Calculated properties

When SnO2 (space group Fd-3m) is calculated with LAK, the volume of the unit cell (Z = 8) is 701.1 Å³ and the volume per atom is 29.21 Å³.
When Ba3SrIn (space group Pmma) is calculated with r²SCAN, the volume of the unit cell (Z = 2) is 532.1 Å³ and the volume per atom is 53.21 Å³.
When ZrW3S8 (space group Pmm2) is calculated with GFN1-xTB (tight binding) (remark: doubtful: it relaxed to a cell whose proportions differ from the given one's by over 8%), the volume of the unit cell (Z = 1) is 216.1 Å³.
We ran SevenNet-l3i5+D3(BJ) (machine-learned potential) on NaLiTaNbO6 (space group R3) and found that its volume of the unit cell (hexagonal axes) is 344.6 Å³ and its number of atoms in the cell is 30.
We ran r²SCAN on CuCrZrS4 (space group P2/m) and found that its volume of the unit cell (Z = 2) is 255.4 Å³ and its volume per atom is 18.24 Å³.
When YScO4 (space group Cm) is calculated with HSE06, the volume of the unit cell is 140.3 Å³ and the number of formula units Z is 2.
We ran GGA-PBE on CaSn (space group Pm-3m) and found that its volume of the unit cell is 58.00 Å³, its number of atoms in the cell is 2 and its volume per atom is 29.00 Å³.
When Ti6InGaO2 (space group Amm2) is calculated with MACE-MPA-0 (machine-learned potential), the volume of the unit cell is 283.7 Å³ and the number of formula units Z is 2.